LaLi3As2 (P-3m1, trigonal) by r²SCAN => vibrational entropy (50 K) 15.0 J/(mol K), vibrational entropy (100 K) 54.0 J/(mol K), vibrational entropy (200 K) 122.4 J/(mol K), vibrational entropy (298 K) 173.4 J/(mol K), vibrational entropy (600 K) 271.8 J/(mol K), vibrational entropy (1000 K) 346.8 J/(mol K)
NiAgP (P4/nmm, tetragonal) by PBEsol+DMFT => electronic heat capacity coefficient γ 5.505 mJ/(mol K²)
Fe3YSi2 (P6/mmm, hexagonal) by r²SCAN => energy above hull 35 meV/atom, cohesive energy 5.03 eV/atom, states at Fermi level 0.20 per eV per atom, unenhanced Sommerfeld coefficient 2.82 mJ/(mol K²), density 6.03 g/cm³
AlCo3V2 (P4/mmm, tetragonal) by PBEsol+DMFT => electronic heat capacity coefficient γ 57.504 mJ/(mol K²)
SnIr4Mg5 (C2/m, monoclinic) by r²SCAN => energy above hull 87 meV/atom, cohesive energy 4.37 eV/atom, states at Fermi level 0.35 per eV per atom, unenhanced Sommerfeld coefficient 8.2 mJ/(mol K²), density 10.56 g/cm³, formation energy with spin-orbit coupling -0.310 eV/atom
InLa2N (Cmcm, orthorhombic) by r²SCAN => energy above hull 45 meV/atom, cohesive energy 4.83 eV/atom, states at Fermi level 0.56 per eV per atom, unenhanced Sommerfeld coefficient 5.32 mJ/(mol K²), density 6.91 g/cm³
PtV3N (Pm-3m, cubic) by PBEsol+DMFT => electronic heat capacity coefficient γ 17.480 mJ/(mol K²)
AlPt6Mg (P4/mmm, tetragonal) by r²SCAN => energy above hull 8 meV/atom, cohesive energy 5.60 eV/atom, states at Fermi level 0.73 per eV per atom, unenhanced Sommerfeld coefficient 13.76 mJ/(mol K²), density 16.99 g/cm³, formation energy with spin-orbit coupling -0.645 eV/atom
AlGaFe2 (P4/mmm, tetragonal) by r²SCAN => energy above hull 0.0 meV/atom, cohesive energy 4.13 eV/atom, states at Fermi level 0.23 per eV per atom, unenhanced Sommerfeld coefficient 2.12 mJ/(mol K²), density 6.77 g/cm³
LaSrS2F (P4/nmm, tetragonal) by r²SCAN => isochoric heat capacity (50 K) 36.0 J/(mol K), isochoric heat capacity (100 K) 76.5 J/(mol K), isochoric heat capacity (200 K) 107.5 J/(mol K), isochoric heat capacity (298 K) 116.5 J/(mol K), isochoric heat capacity (600 K) 122.5 J/(mol K), isochoric heat capacity (1000 K) 124.0 J/(mol K)
Ti3SbO2 (P-3m1, trigonal) by PBEsol+DMFT => electronic heat capacity coefficient γ 18.522 mJ/(mol K²)
Sn3AlSr3 (C2/m, monoclinic) by r²SCAN => energy above hull 27 meV/atom, cohesive energy 3.33 eV/atom, states at Fermi level 0.25 per eV per atom, unenhanced Sommerfeld coefficient 4.13 mJ/(mol K²), density 4.81 g/cm³, formation energy with spin-orbit coupling -0.656 eV/atom
Ba2Si (P-62m, hexagonal) by r²SCAN => energy above hull 34 meV/atom, cohesive energy 3.33 eV/atom, states at Fermi level 0.02 per eV per atom, unenhanced Sommerfeld coefficient 0.15 mJ/(mol K²), density 4.38 g/cm³
Ag4TiHf (P4/mmm, tetragonal) by r²SCAN => energy above hull 90 meV/atom, cohesive energy 3.72 eV/atom, states at Fermi level 0.34 per eV per atom, unenhanced Sommerfeld coefficient 4.86 mJ/(mol K²), density 10.27 g/cm³, formation energy with spin-orbit coupling 0.032 eV/atom
Ag4ZnS3 (P21) by PET-MAD, harmonic, on a structure that the potential relaxed and DFT didn't => ratio of the lowest phonon gap's upper edge to its lower (1 if there is no gap) by a learned potential 1, zero-point energy by a learned potential 25.6 meV per atom, vibrational entropy at 298 K by a learned potential 347.2 J/(mol K)
CrCo5 (C2/m) by r²SCAN => energy above hull 147 meV/atom, cohesive energy 4.37 eV/atom, states at Fermi level 0.99 per eV per atom, unenhanced Sommerfeld coefficient 13.92 mJ/(mol K²), density 8.64 g/cm³
ZrSr4N4 (P-1, triclinic) by r²SCAN => isochoric heat capacity (50 K) 48.6 J/(mol K), isochoric heat capacity (100 K) 108.9 J/(mol K), isochoric heat capacity (200 K) 169.2 J/(mol K), isochoric heat capacity (298 K) 193.5 J/(mol K), isochoric heat capacity (600 K) 215.1 J/(mol K), isochoric heat capacity (1000 K) 221.4 J/(mol K)
AlZnY3 (Cmcm, orthorhombic) by r²SCAN => energy above hull 27 meV/atom, cohesive energy 3.82 eV/atom, states at Fermi level 0.63 per eV per atom, unenhanced Sommerfeld coefficient 7.40 mJ/(mol K²), density 4.70 g/cm³
AlPt2La2 (C2/c, monoclinic) by r²SCAN => energy above hull 55 meV/atom, cohesive energy 5.69 eV/atom, states at Fermi level 0.63 per eV per atom, unenhanced Sommerfeld coefficient 7.45 mJ/(mol K²), density 10.01 g/cm³, formation energy with spin-orbit coupling -1.112 eV/atom
PdIr5W2 (Amm2, orthorhombic) by r²SCAN => energy above hull 72 meV/atom, cohesive energy 7.22 eV/atom, states at Fermi level 0.56 per eV per atom, unenhanced Sommerfeld coefficient 10.56 mJ/(mol K²), density 20.54 g/cm³, formation energy with spin-orbit coupling -0.253 eV/atom
Al12Si (Im-3) by r²SCAN => energy above hull 128 meV/atom, cohesive energy 3.55 eV/atom, states at Fermi level 0.41 per eV per atom, unenhanced Sommerfeld coefficient 12.6 mJ/(mol K²), density 2.71 g/cm³
InAuPtLa (F-43m, cubic) by r²SCAN => energy above hull 127 meV/atom, cohesive energy 4.66 eV/atom, states at Fermi level 0.60 per eV per atom, unenhanced Sommerfeld coefficient 5.68 mJ/(mol K²), density 11.98 g/cm³, formation energy with spin-orbit coupling -0.772 eV/atom
NiSb2 (Fm-3m, cubic) by PBEsol+DMFT => electronic heat capacity coefficient γ 2.823 mJ/(mol K²)
Sn6Fe6Gd (Cmcm, orthorhombic) by r²SCAN => energy above hull 69 meV/atom, cohesive energy 4.04 eV/atom, states at Fermi level 0.40 per eV per atom, unenhanced Sommerfeld coefficient 12.2 mJ/(mol K²), density 8.69 g/cm³, formation energy with spin-orbit coupling -0.073 eV/atom
ScRhIrGa (F-43m) by r²SCAN => energy above hull 0.0 meV/atom, cohesive energy 5.82 eV/atom, states at Fermi level 0.11 per eV per atom, unenhanced Sommerfeld coefficient 1.04 mJ/(mol K²), density 11.41 g/cm³, formation energy with spin-orbit coupling -0.944 eV/atom
Sn2IrLa6 (P-62m, hexagonal) by r²SCAN => energy above hull 55 meV/atom, cohesive energy 4.84 eV/atom, states at Fermi level 1.03 per eV per atom, unenhanced Sommerfeld coefficient 21.87 mJ/(mol K²), density 7.33 g/cm³, formation energy with spin-orbit coupling -0.700 eV/atom
Fe6AlSnC2 (I4/mmm) by PBEsol+DMFT => electronic heat capacity coefficient γ 118.2 mJ/(mol K²)
YScZn2 (P4/mmm) by r²SCAN => energy above hull 4 meV/atom, cohesive energy 3.16 eV/atom, states at Fermi level 0.79 per eV per atom, unenhanced Sommerfeld coefficient 7.44 mJ/(mol K²), density 5.37 g/cm³
In2Pd5Y (I4/mmm, tetragonal) by r²SCAN => energy above hull 21 meV/atom, cohesive energy 4.39 eV/atom, states at Fermi level 0.28 per eV per atom, unenhanced Sommerfeld coefficient 5.36 mJ/(mol K²), density 10.17 g/cm³
AlFeY4 (C2/m, monoclinic) by r²SCAN => energy above hull 87 meV/atom, cohesive energy 4.21 eV/atom, states at Fermi level 0.69 per eV per atom, unenhanced Sommerfeld coefficient 9.72 mJ/(mol K²), density 4.61 g/cm³
Ag3K3As2 (R-3m, rhombohedral) by r2SCAN+rVV10 => vibrational entropy (50 K) 61.6 J/(mol K), vibrational entropy (100 K) 152.0 J/(mol K), vibrational entropy (200 K) 273.6 J/(mol K), vibrational entropy (298 K) 350.4 J/(mol K), vibrational entropy (600 K) 487.2 J/(mol K), vibrational entropy (1000 K) 588.8 J/(mol K)
PtSnVS6 (P3m1, trigonal) by PBEsol+DMFT => electronic heat capacity coefficient γ 42.516 mJ/(mol K²)